{"formula": "BiK₂O₆Ta", "sg": "#225", "xc": "GGA-PBEsol", "lowest zone-center optical phonon frequency (negative if imaginary) [cm^-1]": 67.55, "birefringence (ne − no)": 0.000}
{"formula": "NiRhSc₂", "sg": "#123", "xc": "r²SCAN", "elastic stiffness constant C11 [GPa]": 216, "elastic stiffness constant C12 [GPa]": 86.3, "elastic stiffness constant C13 [GPa]": 95.9, "elastic stiffness constant C33 [GPa]": 199, "elastic stiffness constant C44 [GPa]": 55.3, "elastic stiffness constant C66 [GPa]": 51.8}
{"formula": "Co₂O₈OsPa", "sg": "#65", "xc": "r²SCAN+U", "me* [m_0]": 1.80}
{"formula": "CsRb2KS2", "sg": "P-4m2", "xc": "DSH", "computed minimum direct band gap [eV]": 4.437}
{"formula": "glassy Ge₀.₃Sb₀.₀₈Te₀.₂₇Se₀.₃₅", "xc": "r²SCAN with HSE06's shift", "remark": "a learned potential made the glass", "index of refraction at 1550 nm": 3.419}
{"formula": "Ru₂Se₄Sn", "sg": "#1", "xc": "r²SCAN+rVV10", "density ρ [g/cm³]": 7.83, "ΔE vs. competing phases [meV atom⁻¹]": 64, "atomisation energy per atom [eV atom⁻¹]": 4.39, "electronic DOS g(EF) [per eV per atom]": 0.08}
{"formula": "Co₂Sn₄Zn", "sg": "#166", "xc": "MACE-MPA-0 (machine-learned potential)", "c44 [GPa]": 36.48, "Poisson's ratio (Voigt–Reuss–Hill average)": 0.295, "speed of sound (longitudinal, polycrystalline) [km/s]": 4.088, "aggregate shear-wave velocity VS [km/s]": 2.204, "Debye temperature derived from elastic moduli [K]": 272.0}
{"formula": "AgHg₃", "sg": "#187", "xc": "r²SCAN, from the Fermi surface", "mean plasma energy ħω_p [eV]": 6.46}
{"formula": "I₄MgMn", "sg": "#166", "xc": "r²SCAN+U+rVV10", "me* [m_0]": 1.20}
{"formula": "BiPd₃", "sg": "#139", "xc": "r²SCAN", "atomic volume [Å³ per atom]": 17.3}
{"formula": "Pt₃Rh₄Zn", "sg": "#12", "xc": "r²SCAN", "Fermi-level DOS including spin-orbit effects [per eV per atom]": 1.19, "E_coh (SOC) [eV atom⁻¹]": 4.87}
{"formula": "Bi₂O₂Te(112)/Bi₂O₃(010) junction", "xc": "r²SCAN+rVV10 with HSE06 band edges", "valence-band edge of Bi₂O₂Te above that of Bi₂O₃ [eV]": 1.75}
{"formula": "Co₃GaSc₂", "sg": "#166", "case": "uniaxial strain ε = +0.5% along [1-100]", "xc": "GGA-PBEsol", "density of states within about 0.2 eV of the Fermi energy [states/eV per atom]": 1.208, "energy relative to the unstrained structure [meV atom⁻¹]": 0.193, "uniaxial tensile stress (negative in compression) [GPa]": 0.967}
{"formula": "Cr₂Ni₂O₉Ti₂", "sg": "#165", "xc": "r²SCAN+U", "formation energy [eV atom⁻¹]": -2.41}
{"formula": "glassy Nb–O (28.6 at.% Nb and 71.4 at.% O)", "case": "oxygen-site carbon, average over sites", "xc": "r²SCAN", "remark": "the same calculation in HSE06 failed its lab check; a learned potential made the glass", "(2+/+) CTL above the VBM [eV]": 2.69, "(+/0) CTL above the VBM [eV]": 2.33, "(0/-) CTL above the VBM [eV]": 3.15, "(-/2-) CTL above the VBM [eV]": 2.72, "(2+/0) CTL above the VBM [eV]": 2.51, "(0/2-) CTL above the VBM [eV]": 2.94}
{"formula": "HfIr₃(110)/rhombohedral CuAlO₂(01-12) stack", "xc": "r²SCAN+rVV10", "smallest cross-interface atomic separation [angstrom]": 2.16, "interface dipole barrier [eV]": 0.811}
{"formula": "salesite CuHIO₄", "xc": "r²SCAN+rVV10 shifted to the HSE06 gap", "direct absorption edge (α = 1 μm⁻¹) [eV]": 4.11, "computed onset–gap separation (E_onset − E_gap) [eV]": 0.00, "direct absorption edge (α = 10 μm⁻¹) [eV]": 4.15, "α_direct at λ = 589 nm [per μm]": 0.00, "η_max of an ideal 0.5 μm thick solar cell (direct transitions only) [%]": 0.0}
{"formula": "wurtzite GaN", "case": "gallium-site sodium", "xc": "DD-RSH-CAM", "zero-phonon line for electron capture in charge state -1 [eV]": 1.84, "lattice reorganization energy λ (e⁻ capture, initial q = -1) [eV]": 0.62, "mean phonon energy of the q → q − 1 electron-capture transition with q = -1 [meV]": 58, "lower-bound Huang-Rhys factor for capture of an electron by the defect with charge -1": 10.8, "classical electron capture barrier ΔEb (initial charge -1) [eV]": 0.59, "emission peak energy for radiative electron capture in charge state -1 [eV]": 1.21}
{"formula": "Li₄NiPtSe₄", "sg": "#8", "xc": "GGA-PBEsol", "remark": "doubtful: the gap is so narrow that the bands may be inverted", "hole effective mass (harmonic mean over directions) [m_0]": 0.604}
{"formula": "NbSe₄Tl₃", "sg": "#31", "xc": "r²SCAN+rVV10", "E_hull [meV atom⁻¹]": 81, "atomisation energy per atom [eV atom⁻¹]": 3.68, "density ρ [g/cm³]": 6.24, "SOC-corrected formation energy [eV atom⁻¹]": -0.546}
{"formula": "Li2VN2", "sg": "P42/nmc", "case": "double counting: fixed, bands: pbesol, kelvin: 600", "xc": "PBEsol+DMFT at 600 K with a fixed double counting", "proportion of states on the magnetic ions at the poorer edge of the DMFT band gap, defined as 0 if the gap is absent or set by a broad band [%]": 0.00}
{"formula": "CdCu₂GeS₂Se₂", "sg": "#42", "case": "cadmium-site neodymium", "xc": "r²SCAN with HSE06 band edges", "remark": "4f levels left out", "(+/0) CTL above the VBM [eV]": 1.21, "(+/0) CTL below the CBM [eV]": 0.01}
{"formula": "AlW₂", "sg": "#140", "xc": "HSE", "density of states within about 0.4 eV of the Fermi energy [states/eV per atom]": 0.403}
{"formula": "HfSSe₇Sn₃", "sg": "#156", "case": "under biaxial strain of +1.2% in the (0001) plane", "xc": "LDA", "energy relative to the unstrained structure [meV atom⁻¹]": 2.596, "mean biaxial stress (tension positive) [GPa]": 1.506}